When MnCrAsF [Pmmn] is calculated with r²SCAN+rVV10, the calculated density is 5.57 g/cm^3, the decomposition energy ΔE_d (compound minus competing phases) is 86 meV/atom, the crystal binding energy relative to isolated atoms is 4.02 eV per atom and the electronic DOS g(E_F) is 0.08 per eV per atom.
When Zr2Be17 [R-3m] is calculated with r²SCAN, the optical absorption per unit volume of a small spherical particle in water between 400 and 700 nm is 14 μm²/μm³ and the optical absorption per unit volume of a small spherical particle in water between 700 and 1350 nm is 5.7 μm²/μm³.
We ran r²SCAN on Fe4Zr4Si7 [I4/mmm] and found that its highest lattice vibrational frequency is 458 cm^-1, its average phonon frequency ⟨ω⟩ is 253 cm^-1, its Debye characteristic temperature from the first moment of the phonon spectrum is 486 K, its widest phononic band gap is 14 cm^-1, its zero-point vibrational energy is 47.1 meV/atom and its specific isochoric heat capacity c_v at T = 298 K is 0.417 J/g·K.
When CsScCdBr6 [P312] is calculated with r²SCAN, the wavenumber of the lowest-lying optical phonon at the Brillouin zone centre (negative if imaginary) is 34.43 cm^-1, the orientationally averaged electronic relative permittivity ε_r,∞ is 2.976, the direction-averaged n(0) is 1.725 and the Δn (n_e − n_o) is -0.154.
We ran r²SCAN + SOC on holes in Sr2As6O11 [P1] and found that its thermopower at 600 K for a doping level of 1e+18 cm⁻³ is 701 μV K⁻¹, its thermopower at 600 K for a doping level of 1e+19 cm⁻³ is 503 μV K⁻¹, its thermopower at 600 K for a doping level of 1e+20 cm⁻³ is 306 μV K⁻¹ and its thermopower at 600 K for a doping level of 1e+21 cm⁻³ is 115 μV K⁻¹.
We ran r²SCAN on Pb substituting for In in InAl4AsSb4 [R3m] (1 in 4) and found that its substitution energy is 1.23 eV.
When ScInGe2O7 [C2] is calculated with GGA-PBEsol, the wavenumber of the lowest-lying optical phonon at the Brillouin zone centre (negative if imaginary) is 13.56 cm^-1, the orientationally averaged electronic relative permittivity ε_r,∞ is 3.937 and the direction-averaged n(0) is 1.984.
We ran r²SCAN+rVV10 on amorphous Ta51Zr26Ti23 oxide (remark: a learned potential made the glass) and found that its mass density (ρ) is 6.217 g/cm^3, its Young modulus is 97.129 GPa, its average cation coordination number is 5.743, its mean bond length is 1.996 angstrom and its formation energy is -3.222 eV per atom.
We ran r²SCAN+rVV10 on a (0001) slab of Mo2WSe2S4 [P3m1] (Se termination above Mo, Se, S and Mo, from the bulk band edges) and found that its surface ionization energy is 5.32 eV.
When CCl3F3Si [C2/m] is calculated with HSE06+BSE, the E_B of the lowest-lying direct exciton is 3.134 eV, the lowest dipole-allowed exciton energy is 5.202 eV and the n at 589 nm including e–h interaction is 1.596.
When NaCs2AsO4 [P2_1/m] is calculated with r²SCAN, the square root of the a-axis mean-square displacement of Cs at 298 K is 0.145 angstrom, the Cs rms displacement from equilibrium along b, ⟨u_b²⟩^(1/2), at 298 K is 0.139 angstrom, the root mean square atomic displacement (Cs, ∥ c, 298 K) is 0.130 angstrom, the square root of the a-axis mean-square displacement of Na at 298 K is 0.119 angstrom, the Na rms displacement from equilibrium along b, ⟨u_b²⟩^(1/2), at 298 K is 0.125 angstrom and the root mean square atomic displacement (Na, ∥ c, 298 K) is 0.124 angstrom.
We ran vdW-DF-cx on AlCuRu4Mo2 [R-3m] and found that its theoretical energy gap is 0.00 eV.
When the tetragonal PtS(112)/rhombohedral Al2O3(0001) interface, coincidence cell 2 is calculated with r²SCAN+rVV10 with HSE06 band edges, the VBO (PtS − Al2O3) is 1.62 eV and the CBO (PtS − Al2O3) is -5.01 eV.
We ran r²SCAN on Sc3Se2S [Immm] (uniaxial strain ∥ [001]: +1%) and found that its wavenumber of the lowest-lying optical phonon at the Brillouin zone centre (negative if imaginary) is 97.30 cm^-1.
We ran r²SCAN on RhCaSbO6 [P-31c] and found that its average Bader charge of Ca is 1.67 e, its average Bader charge of Rh is 1.83 e, its average Bader charge of Sb is 3.01 e and its average Bader charge of O is -1.09 e.
When electrons in the conduction band of BaGe2As2 [P4_2mc] is calculated with r²SCAN + SOC (remark: The undoped crystal's own electrons and holes change the coefficient by 10 μV/K or more up to 10¹⁸ per cm³ at 600 K and up to 10¹⁹ at 900 K, and the second set's often at heavier doping and lower temperature too. Those values hang on the gap, and on giving electrons and holes the same relaxation time. r2SCAN usually makes a gap too narrow. HSE06 gives these bands a gap of 0.69 eV), the thermopower at 600 K for a doping level of 1e+18 cm⁻³ is -387 μV K⁻¹, the thermopower at 600 K for a doping level of 1e+19 cm⁻³ is -374 μV K⁻¹, the thermopower at 600 K for a doping level of 1e+20 cm⁻³ is -194 μV K⁻¹ and the thermopower at 600 K for a doping level of 1e+21 cm⁻³ is -57 μV K⁻¹.
When AlFe4Ta [F-43m] is calculated with r²SCAN, the size of the spin moment per tantalum atom with spin-orbit interaction included is 0.70 μB, the size of the spin moment per iron atom with spin-orbit interaction included is 2.27 μB and the total spin mag. moment incl. SO coupling is 7.61 μB per formula unit.
When Cs4KF5 [I4] is calculated with GGA-PBEsol, the K_0 is 25 GPa.
We ran r²SCAN shifted to the HSE06 gap on Ga2CdSiO6 [C2/c] and found that its long-wavelength refractive index is 1.76, its optical dielectric constant is 3.11, its n(589 nm) is 1.79, its long-wavelength Δn is 0.033, its 589 nm birefringence is 0.032 and its Abbe number (ν_d) is 43.
When C18H24Au2Cl2N8P2 [P-1] is calculated with r²SCAN+rVV10, the energy above the convex hull is 250 meV/atom, the crystal binding energy relative to isolated atoms is 4.55 eV per atom, the calculated density is 2.40 g/cm^3 and the formation energy with SOC is -0.076 eV per atom.
We ran r²SCAN on NbCuZnAl [Pmmm] and found that its average interband ε₂ between 800 and 2500 nm is 21.
When La5OsSe4 [I4/m] is calculated with PET-OMat-S (machine-learned potential), the V/N is 28.7 Å3/atom.
When the interface of Ba0.5Sr0.5Sn0.5Ti0.5O3 with Ba0.5Sr0.5Hf0.75Ti0.25O3 on a (001) Ba0.5Sr0.5Sn0.5Ti0.5O3 substrate is calculated with a dielectric-dependent hybrid + SOC, the VBO (Ba0.5Sr0.5Sn0.5Ti0.5O3 − Ba0.5Sr0.5Hf0.75Ti0.25O3) is 0.093 eV, the theoretical band gap E_g of Ba0.5Sr0.5Sn0.5Ti0.5O3 is 5.092 eV and the theoretical band gap E_g of Ba0.5Sr0.5Hf0.75Ti0.25O3 is 4.663 eV.
We ran r²SCAN+SOC on VCu2AuSe4 [P-42m] and found that its theoretical energy gap is 0.69 eV.